| Crystal | Functional | Directionally averaged linear coefficient of thermal expansion (CTE) at room temperature [×10⁻⁶ K⁻¹] | Macroscopic Grüneisen parameter at room temperature | Isobaric heat capacity Cp at room temperature [J/(mol K)] | Entropy at 298.15 K [J/(mol K)] | lab value |
|---|---|---|---|---|---|---|
| face-centered cubic Ag | PBEsol | 16.37 | 2.443 | 25.28 | 41.02 | linear thermal expansion coefficient 20 10⁻⁶/K (273 to 373 K), Grüneisen parameter 2.5 (298 K, thermal expansion), heat capacity 25.2 J/(mol K) (fcc, 293 K), standard entropy 42.55 J/(mol K) (native silver, 298 K) |